Task: estimate the DFT-r2SCAN result for La3RhZn (space group Fmmm, #69).
Answer: energy of formation -0.46 eV/atom

Q: What does r2SCAN+U give for LaO6Sr2W (space group C2/m, #12)?
A: The energy of formation is -3.04 eV/atom.

Task: estimate the DFT-HSE06 result for TiSn2O6 (space group P42/mnm).
Answer: energy of formation -2.15 eV/atom

Task: estimate the DFT-r2SCAN result for Cu2Ge2RhSi2Ti2 (space group Pnma, #62) (NSP calculation).
Answer: energy of formation -0.37 eV/atom

Task: estimate the rVV10 result for HfSnPtSe6 (space group R3).
Answer: energy of formation -0.58 eV/atom

Q: What does DFT-PBEsol give for AcGe2Pd2 (space group C2/c, #15)?
A: The energy of formation is -0.80 eV/atom.

Q: What does r2SCAN+U give for Ca2MnV2O8·2H2O (space group P-1, #2)?
A: The energy of formation is -2.27 eV/atom.

Q: What does DFT-r2SCAN give for SrTiIrO6 (space group P312)?
A: The energy of formation is -2.20 eV/atom.

Q: What does vdW-DF3-opt2 give for Li2SO4·H2O (space group P21, #4)?
A: The energy of formation is -1.73 eV/atom.
As measured, it has a formation enthalpy of -1730 kJ/mol for Li2SO4(H2O) (monoclinic, 298 K).

Q: What does r2SCAN+rVV10 give for Bi4Se7Si (space group P-3m1, #164)?
A: The energy of formation is -0.33 eV/atom.

Q: What does r2SCAN+rVV10 give for P2PbRb4S8 (space group Ibam, #72)?
A: The energy of formation is -1.04 eV/atom.

Task: estimate the r2SCAN+rVV10 result for NaSb2Te4 (space group R-3m).
Answer: energy of formation -0.32 eV/atom